First-principles data

Y3FeB7 (Cmcm) / r²SCAN / mean Bader charge (Y) 1.63 e / mean Bader charge (Fe) 0.36 e / mean Bader charge (B) -0.75 e